First-principles data

the cadmium beryllium sulfide Cd3BeS4 in P-43m was studied in DFT (r2SCAN), where its mean on site force constant (Cd) equals 100 N/m, its mean on site force constant (Be) equals 101 N/m and its mean on site force constant (S) equals 136 N/m.
The (10-10) surface of IrCo2NiGa4 in R-3m (5.9 Å film) was studied in DFT (r2SCAN), where its work function equals 4.66 eV.
Within DFT (r2SCAN), intermetallic La2Ru2Al3 in C2/m is found to have a colour CIELAB (L*) of 78, a colour CIELAB (a*) of 2, a colour CIELAB (b*) of 2 and a colour CIELAB (C*) of 3.
C2H6CuISe in P21/c was studied in r2SCAN+rVV10, where its mean Bader basin volume (Cu) equals 15.3 Å³, its mean Bader basin volume (C) equals 11.4 Å³, its mean Bader basin volume (H) equals 6.4 Å³, its mean Bader basin volume (Se) equals 22.6 Å³ and its mean Bader basin volume (I) equals 45.7 Å³.
Within DFT (r2SCAN), Sc5TaIr6 in Immm is found to have an electrons per atom (filled shells, Sc 3d) of 1.9, a band centre from the Fermi level (filled shells, Sc 3d) of -3.17 eV, an electrons per atom (filled shells, Ta 5d) of 3.8, a band centre from the Fermi level (filled shells, Ta 5d) of -4.05 eV, an electrons per atom (filled shells, Ir 5d) of 8.0 and a band centre from the Fermi level (filled shells, Ir 5d) of -3.39 eV.
A (0 1 0) slab of iridium sesquisulfide (Ir2S3) in Pbcn (slab thickness = 12.0 Å) was studied in mBEEF, where its surface ionization energy equals 5.66 eV.
Within r2SCAN+U, AsCdFe2O4 in C2/c is found to have a mean Bader charge (Cd) of 1.28 e, a mean Bader charge (Fe) of 1.42 e, a mean Bader charge (As) of 1.06 e and a mean Bader charge (O) of -1.29 e.
Within DFT (r2SCAN), AgSSe2Y4 in P2/m is found to have a states at the Fermi level of 0.60 per eV per atom.
intermetallic AgIn2Ga2 in Ibam was studied in DFT (r2SCAN), where its plasma frequency equals 6.44 eV, its rms Fermi velocity equals 9.77 ×10⁵ m/s, its resistivity times mean free path equals 12.2 ×10⁻¹⁶ Ω m², its lowest plasma frequency equals 5.48 eV, its highest plasma frequency equals 7.44 eV and its resistivity times mean free path along best axis equals 9.72 ×10⁻¹⁶ Ω m².
Within r2SCAN+D3(BJ), the hafnium platinum sulfide HfPtS4 in P-1 (same cell size and shape as HfPtSe4) is found to have a mean distance to the nearest neighbour of 2.444 Å and a mean distance from the S site to its 3 nearest neighbours of 2.501 Å.
intermetallic MoCu3 in Pmmn was studied in DFT (r2SCAN), where its lowest optical phonon at the zone centre (negative if imaginary) equals 96.90 cm⁻¹.
the barium manganese oxide Ba3Mn2O6 in I4/mmm was studied in r2SCAN+U, where its states at the Fermi level equals 0.15 per eV per atom.
Within DFT (r2SCAN), the silver copper zirconium selenide AgCuZrSe3 in Cmcm is found to have a mean Bader charge (Ag) of 0.48 e, a mean Bader charge (Cu) of 0.30 e, a mean Bader charge (Zr) of 2.00 e and a mean Bader charge (Se) of -0.93 e.
the sodium nickel aluminum oxide Na5Ni5Al8O24 in Amm2 was studied in DFT (r2SCAN) (remark: the magnetic order is undecided), where its net moment equals 0.07 μB per atom.
A H interstitial defect in BiSbTe3 in P2/m was studied in r2SCAN+rVV10 with HSE06 band edges, where its transition level above valence band (+1/-1) equals 0.50 eV and its transition level below conduction band (+1/-1) equals 0.13 eV.
A (2 0 1) slab of potassium hafnium selenide K2HfSe3 in Cmc21 was studied in r2SCAN+rVV10, where its surface energy equals 0.39 J/m².